Calculated properties

r²SCAN+rVV10 predicts that C<sub>8</sub>H<sub>5</sub>FeNO<sub>2</sub>S (P-1, #2) has a V<sub>zz</sub> at the N nucleus of -6.65 ×10²¹ V/m², an EFG asymmetry parameter η at the N site of 0.40, a modulus of the nitrogen nuclear quadrupole coupling e²Qq/h of 3.29 MHz, a highest N NQR frequency of 2.80 MHz, a V<sub>zz</sub> at the Fe nucleus of 8.72 ×10²¹ V/m² and an EFG asymmetry parameter η at the Fe site of 0.39.

r2SCAN predicts that TaO<sub>2</sub> (tantalum dioxide) (Pbca, #61) (at 600 K) has an a-axis κ<sub>ph</sub> within one 100 nm crystallite of 3.7 W/m-K, a phonon thermal conductivity in the b direction inside one 100 nm grain of 3.8 W/m-K and a κ<sub>L</sub> along c in a single 100 nm grain of 4.0 W/m-K.